Computed values

At the HSE06 hybrid DFT level, Ca6Ge2NF (Fm-3m) shows an electronic permittivity of 12.0, a refractive index of 3.47, a birefringence of 0.000, a reflectance below the gap of 0.305 and an electronic polarisability of 40.8 Å³ per formula unit.
At the r2SCAN with HSE06 band edges level, Fe incorporated on the Mg sublattice (Fe_Mg) in ordered Mg0.5Hg0.5O (R-3m) shows a transition level below conduction band (+2/+1) of 2.70 eV and a transition level above valence band (+1/0) of 2.63 eV.
According to r2SCAN+rVV10, a-Si-B-O-N (cation ratio Si:B = 95:5, N/(N+O) = 0.8) (remark: a learned potential made the glass) has an electronic dielectric constant of 3.78 and a static dielectric constant of 7.70.
At the r2SCAN meta-GGA level, TiNbCr (Imma) shows a field gradient Vzz (Ti) of -0.99 ×10²¹ V/m², a field gradient's asymmetry (Ti) of 0.64, a quadrupole coupling size (Ti) of 5.89 MHz, a highest NQR line (Ti) of 1.21 MHz, a field gradient Vzz (Nb) of 5.42 ×10²¹ V/m² and a field gradient's asymmetry (Nb) of 0.70.
According to HSE06 + SOC, p-type conduction in MgGaAlSe4 (I-4) has a highest power factor over relaxation time (300 K) of 15 ×10¹⁰ W/(m K² s), a highest power factor over relaxation time (600 K) of 34 ×10¹⁰ W/(m K² s) and a highest power factor over relaxation time (900 K) of 43 ×10¹⁰ W/(m K² s).
According to r2SCAN+rVV10, Li2PoO3 (Cmme) has a formation energy of -1.7 eV/atom.
According to Boltzmann equation in r2SCAN+U, Cu2InMoO4 (R-3m) (temperature: 300) (remark: without scattering by spins) has a mean lattice thermal conductivity in r2SCAN+U at 300 K of 25.0 W/(m K), a lattice thermal conductivity in its worst direction at 300 K by the Boltzmann equation in r2SCAN+U of 22.63 W/(m K) and a ratio of the best direction's lattice thermal conductivity to the worst's at 300 K by the Boltzmann equation in r2SCAN+U of 1.32.
According to DFT (PBEsol), FeNi4Ge3 (P4/mmm) has a formation energy of -0.1 eV/atom.
According to r2SCAN meta-GGA, a self-trapped electron in CaSb10O10S6 (C2/c) (remark: The perfect crystal gains by a distortion that a defect or a carrier set off in another calculation, so it is probably unstable at 0 K, and these numbers are for the undistorted form) has a trapping energy of 0.39 eV, a level below conduction band of 1.40 eV and a distortion energy of 1.01 eV.
According to r2SCAN, from the Fermi surface, Zr4CN (Imma) has a mean plasma frequency of 3.19 eV.
According to r2SCAN meta-GGA, Sr3CdPtO6 (R-3c) has a calculated least direct gap of 2.87 eV and a calculated band gap with spin-orbit coupling of 2.60 eV.
At the r2SCAN+rVV10 level, BaLaAgTe3 (130) (Cmcm) (outermost layer Ag, subsurface BaTe) shows a surface energy of 0.5 J/m2.
At the r2SCAN + SOC level, electrons in Zn2TeS (P-4m2) shows a Seebeck coefficient at 300 K (doping 1e+18 per cm³) of -268 μV/K, a Seebeck coefficient at 300 K (doping 1e+19 per cm³) of -104 μV/K and a Seebeck coefficient at 300 K (doping 1e+20 per cm³) of -30 μV/K.
At the r2SCAN meta-GGA level, Zr2Ti2Mn3Rh (P4mm) (2 + 2 superlattice) (remark: doubtful) shows a density of 6.854 g/cm³, a mean distance to the nearest neighbour of 2.751 Å, a lattice constant a of 3.122 Å, a lattice constant c of 13.57 Å, a mean distance from Ti to its 14 nearest neighbours of 2.872 Å and a mean distance from Zr to its 14 nearest neighbours of 3.068 Å.
According to r2SCAN meta-GGA, BaAu2As2 (P21/m) has a resistivity times mean free path along worst axis of 48.0 ×10⁻¹⁶ Ω m².
At the r2SCAN+rVV10 level, C12H24B2F8GdNa5O21 (R32) shows a nearest neighbours (H–O) of 0.96 Å, a nearest neighbours (H–C) of 1.10 Å, a nearest neighbours (C–O) of 1.24 Å, a nearest neighbours (B–F) of 1.39 Å, a nearest neighbours (Na–O) of 2.28 Å and a nearest neighbours (Gd–O) of 2.37 Å.
According to r2SCAN+U, CrV3O8 (Cm) has a field gradient Vzz (Cr) of 3.20 ×10²¹ V/m², a field gradient's asymmetry (Cr) of 0.59, a quadrupole coupling size (Cr) of 11.6 MHz and a highest NQR line (Cr) of 6.13 MHz.
At the HSE06+BSE level, Rb3MoO3F3 (R3) shows a binding energy of the lowest direct exciton of 3.690 eV and an energy of the lowest bright exciton of 3.576 eV.
At the r2SCAN+U level, Zn2Mn(AsO4)2 (P-1) shows a Neel temperature of 1.3 K, a mean field temperature of 2.8 K, a Curie Weiss temperature of -2.5 K, a magnon bandwidth of 0.30 meV, a fastest magnon speed of 0.21 km/s and a slowest magnon speed of 0.03 km/s.
According to HSE06 hybrid DFT, a native Ga interstitial (Ga_i) in zinc gallium selenide (P-42m) has a transition level above valence band (+3/+1) of 1.55 eV and a transition level below conduction band (+3/+1) of 0.62 eV.
According to r2SCAN + SOC, Y12Co6Si (Im-3) has an orbital moments (spins along a, Y) of -0.004 μB and an orbital moments (spins along a, Co) of 0.042 μB.
According to r2SCAN+rVV10, PtInTe4 (C2/m) has a resistivity times mean free path along worst axis of 27.0 ×10⁻¹⁶ Ω m².
According to HSE06 hybrid DFT, TlAg2IrCl6 (R-3) has a calculated least direct gap of 3.32 eV, a calculated band gap with spin-orbit coupling of 3.04 eV and a calculated least direct gap with spin-orbit coupling of 3.23 eV.
At the r2SCAN meta-GGA level, Ba2NdBiO6 (C2/m) (remark: 4f levels left out) shows an energy above hull of 0.0 meV/atom, a density of 7.19 g/cm³ and a formation energy with spin-orbit coupling of -2.546 eV/atom.
According to r2SCAN meta-GGA, Sc4CoCu2Ga (R-3m) has a magnetisation of 0.006 T and a spin polarisation at Fermi level of -16 %.
According to r2SCAN+rVV10 with HSE06 band edges, Pr on Th's site in K2ThSeS2 (C2/m) has a zero phonon line (electron capture at charge 0) of 2.76 eV, a relaxation energy (electron capture at charge 0) of 0.86 eV, a mean phonon energy (electron capture at charge 0) of 17 meV, a lower bound on the Huang Rhys factor (electron capture at charge 0) of 50.2, a classical barrier to nonradiative capture (electron capture at charge 0) of 1.04 eV and an emission peak if radiative (electron capture at charge 0) of 1.90 eV.
According to r2SCAN meta-GGA, ZnV2Se4 (I41/amd) has a bulk modulus of 73 GPa.
At the r2SCAN+rVV10 level, C7H6ClN3 (P21/c) shows a formation energy of 0.0 eV/atom.
At the r2SCAN with HSE06 band edges level, a Zn monovacancy (V_Zn) in ordered ZnSe0.2S0.8 (I-4m2) (site 4e at 0 0 0.2) (remark: further charges may be stable) shows an emission width at 300 K (electron capture at charge -1) of 0.33 eV.
At the r2SCAN meta-GGA level, ordered Hf1.5Zr0.5Ni (Cmcm) shows a mean Bader charge (Hf) of 0.76 e, a mean Bader charge (Zr) of 0.78 e and a mean Bader charge (Ni) of -1.53 e.
According to r2SCAN meta-GGA, amorphous molybdenum-nitrogen (70 at.% Mo and 30 at.% N) (remark: a learned potential made the glass; some cells are partly ordered; not converged) has a thermopower at 300 K of 1.3 μV/K.
At the r2SCAN meta-GGA level, LiZrNiGa (F-43m) shows an energy above hull of 0.0 meV/atom, a cohesive energy of 4.24 eV/atom and a density of 6.71 g/cm³.